First-principles data

| Crystal | Space group | Case | Functional | Remark | Average electron effective mass [mₑ] |
|---|---|---|---|---|---|
| Bi5AgSr8 | I-4, No. 82 | - | r2SCAN+rVV10 | - | 2.20 |
| NbTa3Y4O16 | C2, No. 5 | - | PBEsol | - | 4.81 |
| YLaO3 | P-6m2, No. 187 | +1.6% biaxial strain in the (0001) plane, other dimensions held | PBEsol | - | 0.53 |
| Li2CdC2O6 | R-3, No. 148 | - | r2SCAN+rVV10 | - | 0.64 |
| C26H18N4Ni | Cmc21, No. 36 | at 4.5 GPa | HSE06 | - | 1.52 |
| PaMn2Tl3S6 | C2/m, No. 12 | - | r²SCAN | - | 0.92 |
| VAg2PO6 | C2/m, No. 12 | - | HLE17 | doubtful | 4.86 |
| MgAgBr4 | P-1, No. 2 | - | r2SCAN+rVV10 | - | 1.70 |
| MoAgCsBr6 | C2, No. 5 | - | r2SCAN+U+rVV10 | - | 7.40 |
| U2O3Cl4 | C2/m, No. 12 | - | r2SCAN+rVV10 | - | 7.70 |
| AgIBr4 | C2/c, No. 15 | - | r2SCAN+rVV10 | - | 1.20 |
| TiZrN2O | C2/m, No. 12 | - | r2SCAN+rVV10 | doubtful | 0.97 |